First-principles data

formula  symmetry  case  method  result  experiment
Cs2CaI2Cl2  #139  -  r2SCAN  density 3.63 g/cm³; energy above competing phases -23 meV/atom; cohesive energy 3.45 eV/atom  -
Li5O2F  Imm2  -  r2SCAN  density 2.00 g/cm³; energy above competing phases 52 meV/atom  -
K6PBr3  #148  -  r2SCAN  density 1.87 g/cm³; energy above competing phases 74 meV/atom; cohesive energy 2.51 eV/atom  -
Be2(BO3)F  #155  -  r²SCAN+rVV10  density 2.26 g/cm³; cohesive energy 6.39 eV/atom  -
HfSi3C4  #156  -  PBE  density 5.69 g/cm³; energy above competing phases 267 meV/atom; cohesive energy 6.56 eV/atom  -
sodium hydroxide  #14  -  r2SCAN  density 2.27 g/cm³; energy above competing phases -137 meV/atom; cohesive energy 3.53 eV/atom  NaOH (Cmcm): density = 2.03 g/cm³, cohesive energy = 999.75 kJ/mol (enthalpy of atomisation at 298 K)
NbAu2 intermetallic  #191  -  r2SCAN  density 15.66 g/cm³; cohesive energy 4.59 eV/atom; states at Fermi level 0.27 per eV per atom  -
lanthanum oxytelluride  #139  -  r2SCAN  density 6.47 g/cm³; energy above competing phases -220 meV/atom; cohesive energy 6.46 eV/atom  -
TlSCN  Pbcm  -  r2SCAN  density 5.02 g/cm³; energy above competing phases 165 meV/atom; cohesive energy 4.37 eV/atom  density = 4.96 g/cm³
NaCl-type yttrium monoselenide  -  biaxial ε∥ = -2%, (001) plane  PBEsol  density 6.286 g/cm³; mean distance to the nearest neighbour 2.788 Å; shortest distance from Se to its first shell of neighbours 2.788 Å; longest distance from Se to its first shell of neighbours 2.853 Å; strain normal to the (001) plane 0.301 %  -
cubic gallium antimonide  -  biaxial ε∥ = +1.2%, (001) plane  PBEsol  density 5.503 g/cm³; mean distance to the nearest neighbour 2.658 Å; shortest distance from Sb to its first shell of neighbours 2.658 Å; longest distance from Sb to its first shell of neighbours 2.658 Å; strain normal to the (001) plane -1.131 %  unstrained GaSb (zincblende, F-43m): density = 5.614 g/cm³
LiFe2Al3  Pmmm  -  r2SCAN  density 4.22 g/cm³; cohesive energy 3.79 eV/atom; states at Fermi level 0.246 per eV per atom  -
YbZr2O5  Cmcm  -  r2SCAN  density 6.11 g/cm³; energy above competing phases 33 meV/atom; cohesive energy 7.05 eV/atom  -
gallium monoxide  #44  -  r²SCAN+rVV10  density 4.73 g/cm³; energy above competing phases 38 meV/atom; cohesive energy 4.69 eV/atom  -
Cs2CuAuS3  Pmma  -  r2SCAN  density 3.94 g/cm³; cohesive energy 3.26 eV/atom  -
LaMn3Ni2 intermetallic  #191  -  r2SCAN  density 6.92 g/cm³; energy above competing phases 44 meV/atom; cohesive energy 3.98 eV/atom; states at Fermi level 0.76 per eV per atom  -
scandium rhodium iridium silicide (ScRhIrSi2)  #129  -  r2SCAN  density 8.49 g/cm³; energy above competing phases 7 meV/atom; cohesive energy 6.26 eV/atom; states at Fermi level 0.39 per eV per atom  -
Y2Os3Pt intermetallic  #194  spin polarisation off  PBE  density 14.25 g/cm³; cohesive energy 7.00 eV/atom; states at Fermi level 0.63 per eV per atom  -
CrVO3F  Amm2  -  r²SCAN+U  density 4.56 g/cm³  -
Na3NiGaSi  P-3m1  -  r²SCAN+rVV10  density 2.38 g/cm³; energy above competing phases 55 meV/atom; cohesive energy 2.86 eV/atom; states at Fermi level 0.35 per eV per atom  -
rubidium tantalum sulfide (Rb3TaS4)  #217  -  r²SCAN+rVV10  density 3.71 g/cm³; energy above competing phases 54 meV/atom; cohesive energy 4.34 eV/atom  -
In2(BH4)Br  #160  -  r2SCAN  density 3.61 g/cm³; energy above competing phases 80 meV/atom; cohesive energy 2.87 eV/atom  -
SrCaNF  #216  -  r2SCAN  density 3.93 g/cm³; energy above competing phases 16 meV/atom; cohesive energy 4.54 eV/atom  -
lutetium rhodium hydride (LuRh3H)  #221  -  r2SCAN  density 12.44 g/cm³; cohesive energy 5.17 eV/atom; states at Fermi level 0.65 per eV per atom  -
barium magnesium arsenide (BaMg2As2)  #139  -  r²SCAN+rVV10  density 4.37 g/cm³; energy above competing phases 30 meV/atom; cohesive energy 3.52 eV/atom  -
sodium iron oxide (Na5FeO3)  #36  -  r2SCAN  density 2.70 g/cm³; energy above competing phases 55 meV/atom; cohesive energy 3.35 eV/atom  -
Na2BrCl5  #166  -  r²SCAN+rVV10  density 2.57 g/cm³; cohesive energy 2.29 eV/atom  -
barium metaniobate  #160  -  r2SCAN  density 5.51 g/cm³; energy above competing phases 29 meV/atom; cohesive energy 6.64 eV/atom  BaNb2O6 (orthorhombic): density = 5.44 g/cm³ (298 K)
barium magnesium antimonide (BaMg2Sb2)  #62  -  r2SCAN  density 4.48 g/cm³; energy above competing phases 43 meV/atom; cohesive energy 3.04 eV/atom  BaMg2Sb2 (Al2CaSi2 type, P-3m1): density = 4.47 g/cm³ (X-ray density)
KGe3As3  #62  -  r²SCAN+rVV10  density 4.51 g/cm³; energy above competing phases 13 meV/atom; cohesive energy 3.43 eV/atom  -
ZnZr2N2Cl4  #166  -  r²SCAN+rVV10  density 4.14 g/cm³; energy above competing phases 7 meV/atom; cohesive energy 5.09 eV/atom  -
antiperovskite La3AlN  Pm-3m  -  r2SCAN  density 5.73 g/cm³; energy above competing phases -65 meV/atom; cohesive energy 4.92 eV/atom; states at Fermi level 0.46 per eV per atom  -